First-principles data

Task: estimate the r2SCAN result for intermetallic ReIr3Al5 in Cmmm.
Answer: density 12.15 g/cm³, energy above competing phases 32 meV/atom, cohesive energy 6.00 eV/atom and states at Fermi level 0.16 per eV per atom

Q: What does r2SCAN give for SrZnO2 (strontium zinc oxide) in Pnma?
A: The density is 5.59 g/cm³, the energy above competing phases is -13 meV/atom and the cohesive energy is 4.56 eV/atom.

Task: estimate the r2SCAN result for Ba6Sr8Ni in R-3.
Answer: density 3.07 g/cm³

Task: estimate the r2SCAN result for SrZn2Sb2 in P-3m1.
Answer: density 5.64 g/cm³, energy above competing phases -41 meV/atom, cohesive energy 2.57 eV/atom and states at Fermi level 0.01 per eV per atom

Task: estimate the r²SCAN+rVV10 result for amorphous Zr0.53La0.47O1.07N0.46 (remark: a learned potential made the glass).
Answer: density 5.807 g/cm³, Young's modulus 97.863 GPa, mean coordination of the cations 6.017, mean bond length 2.315 Å and formation energy -3.040 eV/atom

Q: What does r²SCAN+rVV10 give for amorphous Si0.87Al0.13O0.58N0.9 (remark: a learned potential made the glass)?
A: The density is 2.901 g/cm³, the Young's modulus is 192.071 GPa, the mean coordination of the cations is 4.040, the mean bond length is 1.722 Å and the formation energy is -1.757 eV/atom.

Q: What does r²SCAN+D4 give for Bi4 Ge1 Te7 in P-3m1?
A: The density is 7.36 g/cm³ and the energy above competing phases is 15 meV/atom.
Experiment gives it a density of 7.61 g/cm³ (hexagonal).

Task: estimate the r²SCAN+rVV10 result for amorphous Si0.91Zr0.09O0.58N0.95 (remark: a learned potential made the glass).
Answer: density 3.115 g/cm³, Young's modulus 190.427 GPa, mean coordination of the cations 4.177, mean bond length 1.762 Å and formation energy -1.767 eV/atom